DFT results

CsCl-type LaTl (Pm-3m); DFT-PBEsol; mean coefficient of linear thermal expansion at T = 300 K 11.50 10⁻⁶/K; Grüneisen coefficient at a temperature of 300 K 1.352; C_P(T = 300 K) 51.16 J/(mol K); 298.15 K entropy 111.76 J/(mol K)
LaBiO2Se (P21/m); DFT-r2SCAN; heat capacity at 50 K and constant volume 38.0 J/(mol K); heat capacity at 100 K and constant volume 69.5 J/(mol K); heat capacity at 200 K and constant volume 100.0 J/(mol K); heat capacity at 298 K and constant volume 111.5 J/(mol K); heat capacity at 600 K and constant volume 121.0 J/(mol K); heat capacity at 1000 K and constant volume 123.5 J/(mol K)
Cu7Se2S2 (Cmmm); DFT-r2SCAN; convex hull distance ΔE_hull 72 meV/atom; cohesive energy 3.61 eV per atom; density of states at the Fermi energy 0.52 per eV per atom; unrenormalized Sommerfeld coefficient γ_0 13.5 mJ/(mol K²); ρ 6.33 g cm⁻³
ordered Sr0.5Ca1.5RuO4 (Iba2); DFT-r2SCAN; convex hull distance ΔE_hull 37 meV/atom; cohesive energy 5.46 eV per atom; density of states at the Fermi energy 0.19 per eV per atom; unrenormalized Sommerfeld coefficient γ_0 3.15 mJ/(mol K²); ρ 5.00 g cm⁻³
Pt6Al2B (Fm-3m); DFT-r2SCAN; convex hull distance ΔE_hull 109 meV/atom; cohesive energy 5.86 eV per atom; density of states at the Fermi energy 0.46 per eV per atom; unrenormalized Sommerfeld coefficient γ_0 9.63 mJ/(mol K²); ρ 15.84 g cm⁻³; formation enthalpy with spin-orbit coupling -0.554 eV per atom
HfMn2As2 (I4/mmm), -1% (110) biaxial strain; PBEsol+DMFT; Sommerfeld parameter γ 13.290 mJ/(mol K²)
YAuZn4 (Cmcm); DFT-r2SCAN; convex hull distance ΔE_hull 92 meV/atom; cohesive energy 2.60 eV per atom; density of states at the Fermi energy 0.49 per eV per atom; unrenormalized Sommerfeld coefficient γ_0 6.96 mJ/(mol K²); ρ 8.51 g cm⁻³; formation enthalpy with spin-orbit coupling -0.371 eV per atom
MgSi (P21/m); DFT-r2SCAN; convex hull distance ΔE_hull 133 meV/atom; cohesive energy 3.21 eV per atom; density of states at the Fermi energy 0.19 per eV per atom; unrenormalized Sommerfeld coefficient γ_0 0.92 mJ/(mol K²); ρ 2.28 g cm⁻³
V2CoGe (P21/m); DFT-r2SCAN; convex hull distance ΔE_hull 58 meV/atom; cohesive energy 4.77 eV per atom; density of states at the Fermi energy 0.68 per eV per atom; unrenormalized Sommerfeld coefficient γ_0 6.40 mJ/(mol K²); ρ 7.63 g cm⁻³
beta-manganese dioxide (MnO2); r2SCAN+U; phonon entropy at 50 K 0.6 J/(mol K); phonon entropy at 100 K 5.1 J/(mol K); phonon entropy at 200 K 21.9 J/(mol K); phonon entropy at 298 K 39.3 J/(mol K); phonon entropy at 600 K 81.6 J/(mol K); phonon entropy at 1000 K 117.3 J/(mol K) [experimental value: standard entropy 53 J/(mol K) (pyrolusite, 298 K)]
magnesium hexafluorotitanate (MgTiF6) (R-3); DFT-r2SCAN; heat capacity at 50 K and constant volume 27.2 J/(mol K); heat capacity at 100 K and constant volume 73.6 J/(mol K); heat capacity at 200 K and constant volume 132.0 J/(mol K); heat capacity at 298 K and constant volume 160.0 J/(mol K); heat capacity at 600 K and constant volume 188.0 J/(mol K); heat capacity at 1000 K and constant volume 195.2 J/(mol K)
platinum (Pt); DFT-r2SCAN; heat capacity at 50 K and constant volume 11.2 J/(mol K); heat capacity at 100 K and constant volume 19.6 J/(mol K); heat capacity at 200 K and constant volume 23.4 J/(mol K); heat capacity at 298 K and constant volume 24.2 J/(mol K); heat capacity at 600 K and constant volume 24.8 J/(mol K); heat capacity at 1000 K and constant volume 24.9 J/(mol K) [experimental value: heat capacity 26.1 J/(mol K)]
BaRhAl9 (P63/mmc); DFT-r2SCAN; convex hull distance ΔE_hull 6 meV/atom; cohesive energy 4.01 eV per atom; density of states at the Fermi energy 0.38 per eV per atom; unrenormalized Sommerfeld coefficient γ_0 9.8 mJ/(mol K²); ρ 3.86 g cm⁻³
TaSn (P213); DFT-PBEsol; softest optical mode frequency at q = 0 (negative if unstable) 72.89 cm^-1; mean coefficient of linear thermal expansion at T = 300 K 8.366 10⁻⁶/K; Grüneisen coefficient at a temperature of 300 K 1.929; C_P(T = 300 K) 49.22 J/(mol K); 298.15 K entropy 77.00 J/(mol K)
beta-MoGe2 (I4/mmm); PBEsol+DMFT; Sommerfeld parameter γ 1.314 mJ/(mol K²)
LaRhSi2 (R-3m); DFT-r2SCAN; convex hull distance ΔE_hull 25 meV/atom; cohesive energy 5.65 eV per atom; density of states at the Fermi energy 0.40 per eV per atom; unrenormalized Sommerfeld coefficient γ_0 3.72 mJ/(mol K²); ρ 6.38 g cm⁻³